Calculated properties

Crystal	Symmetry	Theory	Result
In2SeS	P-6m2	PET-OMat-S+D3(BJ) (machine-learned potential)	conventional cell volume (8 atoms) 222.9 Å³
W5TiNi2	P-4m2	DFT-r2SCAN	conventional cell volume (Z = 1) 116.7 Å³